crystal; symmetry; theory; result
ZnNaAs; P4/nmm; PET-OMAD-S (machine-learned potential); unit cell volume (Z = 2) 120.0 Å³
In4AgCu3Zr3HfMg4; R3m; GGA-PBEsol; "unit cell volume (hexagonal axes) 905.9 Å³; number of formula units Z 3"